Simulation summary

Calculations on Rb₂MnVS₄ in #70 with r2SCAN+rVV10 yield a Vzz(S) of 0.87 ×10²¹ V/m², an EFG asymmetry parameter η at the S site of 0.14, a S quadrupolar coupling magnitude of 1.46 MHz and a highest S NQR frequency of 0.732 MHz.

Calculations on Sr2MnTiO6 in P4/mmm with r2SCAN+U yield a Vzz(Sr) of 0.044 ×10²¹ V/m², an EFG asymmetry parameter η at the Sr site of 0.00, a Sr quadrupolar coupling magnitude of 0.325 MHz, a highest Sr NQR frequency of 0.054 MHz, a Vzz(Mn) of -4.70 ×10²¹ V/m² and an EFG asymmetry parameter η at the Mn site of 0.00.

With DFT (r2SCAN), we obtain for Ti2CuIn in P4/mmm a Vzz(Ti) of 1.39 ×10²¹ V/m², an EFG asymmetry parameter η at the Ti site of 0.00, a Ti quadrupolar coupling magnitude of 8.29 MHz, a highest Ti NQR frequency of 1.78 MHz, a Vzz(Cu) of -4.31 ×10²¹ V/m² and an EFG asymmetry parameter η at the Cu site of 0.00.

Calculations on Ta5Nb2Mn in Pbam with DFT (r2SCAN) yield a Vzz(Nb) of -0.81 ×10²¹ V/m², an EFG asymmetry parameter η at the Nb site of 0.03, a Nb quadrupolar coupling magnitude of 6.27 MHz, a highest Nb NQR frequency of 1.04 MHz, a Vzz(Mn) of 1.98 ×10²¹ V/m² and an EFG asymmetry parameter η at the Mn site of 0.63.

Calculations on NaLi₂TiF₈ in #10 with DFT (r2SCAN) yield a Vzz(Na) of -0.91 ×10²¹ V/m², an EFG asymmetry parameter η at the Na site of 0.47, a Na quadrupolar coupling magnitude of 2.29 MHz, a highest Na NQR frequency of 1.18 MHz, a Vzz(Li) of 0.058 ×10²¹ V/m² and an EFG asymmetry parameter η at the Li site of 0.30.

With DFT (r2SCAN), we obtain for K₂Na₂IO₆ in #12 a Vzz(K) of -3.72 ×10²¹ V/m², an EFG asymmetry parameter η at the K site of 0.89, a K quadrupolar coupling magnitude of 5.43 MHz, a highest K NQR frequency of 3.05 MHz, a Vzz(Na) of 1.47 ×10²¹ V/m² and an EFG asymmetry parameter η at the Na site of 0.16.

Calculations on Ta₄ZnGa in #124 with DFT (r2SCAN) yield a Vzz(Ta) of -10.2 ×10²¹ V/m², an EFG asymmetry parameter η at the Ta site of 0.55, a Ta quadrupolar coupling magnitude of 782 MHz, a highest Ta NQR frequency of 162 MHz, a Vzz(Zn) of 2.54 ×10²¹ V/m² and an EFG asymmetry parameter η at the Zn site of 0.00.

Calculations on Sc₃Ru₃Sn₂Si in #189 with DFT (r2SCAN) yield a Vzz(Sc) of 0.86 ×10²¹ V/m², an EFG asymmetry parameter η at the Sc site of 0.22, a Sc quadrupolar coupling magnitude of 4.55 MHz, a highest Sc NQR frequency of 0.971 MHz, a Vzz(Ru) of 5.30 ×10²¹ V/m² and an EFG asymmetry parameter η at the Ru site of 0.17.

Calculations on MnNiSi2 in P21 with DFT (r2SCAN) yield a Vzz(Mn) of 1.20 ×10²¹ V/m², an EFG asymmetry parameter η at the Mn site of 0.65, a Mn quadrupolar coupling magnitude of 9.57 MHz, a highest Mn NQR frequency of 2.68 MHz, a Vzz(Ni) of 2.09 ×10²¹ V/m² and an EFG asymmetry parameter η at the Ni site of 0.31.

Calculations on Ti₂RhPdAl₂ in #187 with DFT (r2SCAN) yield a Vzz(Ti) of 0.62 ×10²¹ V/m², an EFG asymmetry parameter η at the Ti site of 0.00, a Ti quadrupolar coupling magnitude of 3.68 MHz, a highest Ti NQR frequency of 0.788 MHz, a Vzz(Rh) of 6.65 ×10²¹ V/m² and an EFG asymmetry parameter η at the Rh site of 0.00.

Calculations on ordered HgI₀.₅Br₀.₅ in #107 with r2SCAN+rVV10 yield a Vzz(I) of 40.3 ×10²¹ V/m², an EFG asymmetry parameter η at the I site of 0.00, an I quadrupolar coupling magnitude of 670 MHz, a highest I NQR frequency of 201 MHz, a Vzz(Br) of 29.2 ×10²¹ V/m² and an EFG asymmetry parameter η at the Br site of 0.00.

With DFT (r2SCAN), we obtain for Y₂Pd₄ZnGa₃ in #115 a Vzz(Y) of 4.07 ×10²¹ V/m², an EFG asymmetry parameter η at the Y site of 0.13, a Vzz(Zn) of -3.06 ×10²¹ V/m², an EFG asymmetry parameter η at the Zn site of 0.00, a Zn quadrupolar coupling magnitude of 9.03 MHz and a highest Zn NQR frequency of 2.71 MHz.

With r2SCAN+U, we obtain for TbNi(SO₄)(OH)₃ in #62 a Vzz(Ni) of 5.74 ×10²¹ V/m², an EFG asymmetry parameter η at the Ni site of 0.53, a Ni quadrupolar coupling magnitude of 22.5 MHz, a highest Ni NQR frequency of 11.8 MHz, a Vzz(S) of -1.02 ×10²¹ V/m² and an EFG asymmetry parameter η at the S site of 0.37.

With r2SCAN+rVV10, we obtain for BaBi₃ in #63 a Vzz(Ba) of -2.14 ×10²¹ V/m², an EFG asymmetry parameter η at the Ba site of 0.24, a Ba quadrupolar coupling magnitude of 12.2 MHz and a highest Ba NQR frequency of 6.17 MHz.

With DFT (r2SCAN), we obtain for Ti2AuO in Cmcm a Vzz(O) of 1.05 ×10²¹ V/m², an EFG asymmetry parameter η at the O site of 0.10, an O quadrupolar coupling magnitude of 0.648 MHz and a highest O NQR frequency of 0.194 MHz.

With DFT (r2SCAN), we obtain for Ag₅(PO₄)Se in #129 a Vzz(P) of -0.108 ×10²¹ V/m², an EFG asymmetry parameter η at the P site of 0.00, a Vzz(O) of 7.53 ×10²¹ V/m², an EFG asymmetry parameter η at the O site of 0.11, an O quadrupolar coupling magnitude of 4.66 MHz and a highest O NQR frequency of 1.40 MHz.

With DFT (r2SCAN), we obtain for La2ScCu3Ge4 in P-4m2 a Vzz(La) of 5.34 ×10²¹ V/m², an EFG asymmetry parameter η at the La site of 0.78, a La quadrupolar coupling magnitude of 26.6 MHz, a highest La NQR frequency of 5.34 MHz, a Vzz(Sc) of -0.70 ×10²¹ V/m² and an EFG asymmetry parameter η at the Sc site of 0.00.

With DFT (r2SCAN), we obtain for Sr₃Cu₄Sb₄ in #71 a Vzz(Cu) of 1.39 ×10²¹ V/m², an EFG asymmetry parameter η at the Cu site of 0.88, a Cu quadrupolar coupling magnitude of 7.40 MHz and a highest Cu NQR frequency of 4.15 MHz.

Calculations on PuNiAs in P63/mmc with DFT (r2SCAN) yield a Vzz(Ni) of 4.19 ×10²¹ V/m², an EFG asymmetry parameter η at the Ni site of 0.00, a Ni quadrupolar coupling magnitude of 16.4 MHz, a highest Ni NQR frequency of 8.21 MHz, a Vzz(As) of -3.72 ×10²¹ V/m² and an EFG asymmetry parameter η at the As site of 0.00.

With r2SCAN+U, we obtain for Ca₂MnPtO₆ in #12 a Vzz(Ca) of -2.95 ×10²¹ V/m², an EFG asymmetry parameter η at the Ca site of 0.47, a Ca quadrupolar coupling magnitude of 2.91 MHz, a highest Ca NQR frequency of 0.610 MHz, a Vzz(Mn) of 1.11 ×10²¹ V/m² and an EFG asymmetry parameter η at the Mn site of 0.29.

With r2SCAN+rVV10, we obtain for Pb₃O₂(SO₃) in #36 a Vzz(S) of -19.7 ×10²¹ V/m², an EFG asymmetry parameter η at the S site of 0.06, a S quadrupolar coupling magnitude of 33.1 MHz and a highest S NQR frequency of 16.6 MHz.

Calculations on Na₃AcPu₂S₆ in #12 with DFT (r2SCAN) yield a Vzz(Ac) of 16.5 ×10²¹ V/m² and an EFG asymmetry parameter η at the Ac site of 0.12.

Calculations on TlZnBe3F9 in P-6c2 with DFT (r2SCAN) yield a Vzz(Be) of 0.21 ×10²¹ V/m², an EFG asymmetry parameter η at the Be site of 0.62, a Be quadrupolar coupling magnitude of 0.267 MHz and a highest Be NQR frequency of 0.142 MHz.

With r2SCAN+rVV10, we obtain for C₁₈H₁₄N₂S₄ in #14 a Vzz(N) of -8.35 ×10²¹ V/m², an EFG asymmetry parameter η at the N site of 0.04, a N quadrupolar coupling magnitude of 4.13 MHz and a highest N NQR frequency of 3.14 MHz.

Calculations on Ti₅VFe₄ in #123 with DFT (r2SCAN) yield a Vzz(V) of 4.91 ×10²¹ V/m², an EFG asymmetry parameter η at the V site of 0.00, a V quadrupolar coupling magnitude of 6.18 MHz and a highest V NQR frequency of 1.32 MHz.

With DFT (r2SCAN), we obtain for CdInCrS₄ in #74 a Vzz(Cd) of 1.97 ×10²¹ V/m², an EFG asymmetry parameter η at the Cd site of 0.07, a Vzz(In) of 4.39 ×10²¹ V/m², an EFG asymmetry parameter η at the In site of 0.60, an In quadrupolar coupling magnitude of 81.9 MHz and a highest In NQR frequency of 13.2 MHz.

Calculations on CaAg5Sn2 in Immm with DFT (r2SCAN) yield a Vzz(Ca) of -0.93 ×10²¹ V/m², an EFG asymmetry parameter η at the Ca site of 0.97, a Ca quadrupolar coupling magnitude of 0.918 MHz, a highest Ca NQR frequency of 0.177 MHz, a Vzz(Sn) of 6.47 ×10²¹ V/m² and an EFG asymmetry parameter η at the Sn site of 0.95.

Calculations on Mn₃Cr₃Te₈ in #166 with r2SCAN+rVV10 yield a Vzz(Cr) of -0.96 ×10²¹ V/m², an EFG asymmetry parameter η at the Cr site of 0.81, a Cr quadrupolar coupling magnitude of 3.49 MHz and a highest Cr NQR frequency of 1.92 MHz.

With DFT (r2SCAN), we obtain for Zr2VRu5B2 in P4/mbm a Vzz(Zr) of 5.61 ×10²¹ V/m², an EFG asymmetry parameter η at the Zr site of 0.71, a Zr quadrupolar coupling magnitude of 23.9 MHz, a highest Zr NQR frequency of 6.62 MHz, a Vzz(V) of -0.46 ×10²¹ V/m² and an EFG asymmetry parameter η at the V site of 0.00.

Calculations on RbNaNiP₂ in #63 with DFT (r2SCAN) yield a Vzz(P) of 6.08 ×10²¹ V/m² and an EFG asymmetry parameter η at the P site of 0.30.

With r2SCAN+U, we obtain for NaCu₂MnCl₆ in #15 a Vzz(Na) of 0.27 ×10²¹ V/m², an EFG asymmetry parameter η at the Na site of 0.78, a Na quadrupolar coupling magnitude of 0.670 MHz, a highest Na NQR frequency of 0.368 MHz, a Vzz(Cu) of 4.80 ×10²¹ V/m² and an EFG asymmetry parameter η at the Cu site of 1.

With r2SCAN+U, we obtain for Pu₃Cl₃F₅ in #189 a Vzz(Cl) of 5.41 ×10²¹ V/m², an EFG asymmetry parameter η at the Cl site of 0.08, a Cl quadrupolar coupling magnitude of 10.7 MHz and a highest Cl NQR frequency of 5.35 MHz.